* tetragonal K2TlAlO4 (#82): r2SCAN electron density of states mass 0.53 m_e, effective density of conduction states at 300 K 9.7e+18 per cm³, distance to the next conduction band 4.41 eV, hole mass 12 m_e, hole density of states mass 27 m_e, effective density of valence states at 300 K 3.4e+21 per cm³
* orthorhombic BaYAuSeS2 (#63): r2SCAN+rVV10 electron density of states mass 1.6 m_e, effective density of conduction states at 300 K 4.8e+19 per cm³, distance to the next conduction band 0.03 eV, hole mass 0.98 m_e, hole density of states mass 1.5 m_e, effective density of valence states at 300 K 4.4e+19 per cm³
* gillardite (Cu3Ni(OH)6Cl2): r2SCAN+U electron density of states mass 13 m_e, effective density of conduction states at 300 K 1.2e+21 per cm³, distance to the next conduction band of its spin 0.17 eV, hole mass 9.3 m_e, hole density of states mass 9.0 m_e, effective density of valence states at 300 K 6.7e+20 per cm³
* rhombohedral Na3SnCl6 (#146): r2SCAN+rVV10 electron density of states mass 5.6 m_e, effective density of conduction states at 300 K 3.3e+20 per cm³, distance to the next conduction band of its spin 3.60 eV, hole mass 30 m_e, hole density of states mass 19 m_e, effective density of valence states at 300 K 2.2e+21 per cm³
* La2Si2O7 (C2/m): r2SCAN electron density of states mass 0.72 m_e, effective density of conduction states at 300 K 1.5e+19 per cm³, distance to the next conduction band 0.32 eV, hole mass 2.7 m_e, hole density of states mass 3.7 m_e, effective density of valence states at 300 K 1.8e+20 per cm³
* monoclinic LiSc2RuO6 (#14): r2SCAN electron density of states mass 7.6 m_e, effective density of conduction states at 300 K 5.3e+20 per cm³, distance to the next conduction band of its spin 0.05 eV, hole mass 3.5 m_e, hole density of states mass 4.2 m_e, effective density of valence states at 300 K 2.2e+20 per cm³
* triclinic C14H15Cl2HgN3 (#2): r2SCAN+rVV10 electron density of states mass 8.2 m_e, effective density of conduction states at 300 K 5.9e+20 per cm³, distance to the next conduction band 0.07 eV, hole mass 4.9 m_e, hole density of states mass 4.9 m_e, effective density of valence states at 300 K 2.8e+20 per cm³
* rhombohedral ordered Hg0.5Cd0.5I (#160): r2SCAN+rVV10 electron density of states mass 0.94 m_e, effective density of conduction states at 300 K 2.3e+19 per cm³, distance to the next conduction band 1.49 eV, hole mass 1.4 m_e, hole density of states mass 7.5 m_e, effective density of valence states at 300 K 5.2e+20 per cm³
* C10H6N8 (P21/c): r2SCAN+rVV10 electron density of states mass 3.0 m_e, effective density of conduction states at 300 K 1.3e+20 per cm³, distance to the next conduction band 0.00 eV, hole mass 7.1 m_e, hole density of states mass 10 m_e, effective density of valence states at 300 K 8.1e+20 per cm³
* trigonal ordered Ba1.5Sr0.5TcN3 (#164): r2SCAN electron density of states mass 6.5 m_e, effective density of conduction states at 300 K 4.2e+20 per cm³, distance to the next conduction band 0.00 eV, hole mass 2.5 m_e, hole density of states mass 4.0 m_e, effective density of valence states at 300 K 2e+20 per cm³
* monoclinic C4H6BCrF5N2 (#15): r2SCAN+rVV10 electron density of states mass 6.0 m_e, effective density of conduction states at 300 K 3.7e+20 per cm³, distance to the next conduction band of its spin 0.35 eV, hole density of states mass 27 m_e, effective density of valence states at 300 K 3.5e+21 per cm³, distance to the next valence band of its spin 0.75 eV
* monoclinic LiInTeSe (#9): r2SCAN+rVV10 electron density of states mass 0.24 m_e, effective density of conduction states at 300 K 3e+18 per cm³, distance to the next conduction band 0.94 eV, hole mass 0.62 m_e, hole density of states mass 1.0 m_e, effective density of valence states at 300 K 2.6e+19 per cm³
* triclinic Hg3As2Br2 (#2): r2SCAN+rVV10 electron density of states mass 0.56 m_e, effective density of conduction states at 300 K 1.1e+19 per cm³, distance to the next conduction band 0.88 eV, hole mass 0.51 m_e, hole density of states mass 1.1 m_e, effective density of valence states at 300 K 3e+19 per cm³
* rhombohedral MgAl10O16 (#160): r2SCAN electron density of states mass 0.41 m_e, effective density of conduction states at 300 K 6.5e+18 per cm³, distance to the next conduction band 1.99 eV, hole mass 5.5 m_e, hole density of states mass 9.5 m_e, effective density of valence states at 300 K 7.3e+20 per cm³
* tetragonal AgCuAl2Se4 (#121): r2SCAN electron density of states mass 0.16 m_e, effective density of conduction states at 300 K 1.7e+18 per cm³, distance to the next conduction band 1.13 eV, hole mass 1.0 m_e, hole density of states mass 2.0 m_e, effective density of valence states at 300 K 6.9e+19 per cm³
* Ca3V5O12 (C2/c): r2SCAN+U electron density of states mass 6.7 m_e, effective density of conduction states at 300 K 4.3e+20 per cm³, distance to the next conduction band of its spin 0.00 eV, distance to the conduction bottom of the other spin 0.99 eV, hole mass 9.3 m_e, hole density of states mass 4.1 m_e
* tetragonal Sr2MnMoO6 (#87): r2SCAN+U electron density of states mass 3.9 m_e, effective density of conduction states at 300 K 2e+20 per cm³, distance to the next conduction band of its spin 0.32 eV, hole mass 2.3 m_e, hole density of states mass 3.9 m_e, effective density of valence states at 300 K 1.9e+20 per cm³
* cubic ordered Cs0.25Li0.75CaBr3 (#204): r2SCAN+rVV10 electron density of states mass 0.35 m_e, effective density of conduction states at 300 K 5.2e+18 per cm³, distance to the next conduction band 0.34 eV, hole mass 2.3 m_e, hole density of states mass 5.2 m_e, effective density of valence states at 300 K 3e+20 per cm³
* monoclinic C14H9F5N2O2 (#4): r2SCAN+rVV10 electron density of states mass 14 m_e, effective density of conduction states at 300 K 1.3e+21 per cm³, distance to the next conduction band 0.00 eV, hole mass 15 m_e, hole density of states mass 15 m_e, effective density of valence states at 300 K 1.4e+21 per cm³
* trigonal Nb3ICl7 (#156): r2SCAN+rVV10 electron density of states mass 7.5 m_e, effective density of conduction states at 300 K 5.2e+20 per cm³, distance to the next conduction band of its spin 0.19 eV, hole mass 5.2 m_e, hole density of states mass 3.9 m_e, effective density of valence states at 300 K 1.9e+20 per cm³
* rhombohedral FrTbTe2 (#166): r2SCAN+rVV10 electron density of states mass 1.2 m_e, effective density of conduction states at 300 K 3.1e+19 per cm³, distance to the next conduction band 1.78 eV, hole mass 0.55 m_e, hole density of states mass 1.2 m_e, effective density of valence states at 300 K 3.2e+19 per cm³
* orthorhombic SrP8N14 (#63): r2SCAN electron density of states mass 1.2 m_e, effective density of conduction states at 300 K 3.2e+19 per cm³, distance to the next conduction band 0.09 eV, hole mass 3.2 m_e, hole density of states mass 2.9 m_e, effective density of valence states at 300 K 1.3e+20 per cm³
* trigonal BaCaVF6 (#163): r2SCAN+U electron density of states mass 0.35 m_e, effective density of conduction states at 300 K 5.3e+18 per cm³, distance to the next conduction band of its spin 1.06 eV, distance to the conduction bottom of the other spin 0.19 eV, hole density of states mass 42 m_e, effective density of valence states at 300 K 6.8e+21 per cm³
* tetragonal BeAl2SiN4 (#121): r2SCAN electron density of states mass 0.39 m_e, effective density of conduction states at 300 K 6e+18 per cm³, distance to the next conduction band 1.66 eV, hole mass 1.3 m_e, hole density of states mass 7.3 m_e, effective density of valence states at 300 K 4.9e+20 per cm³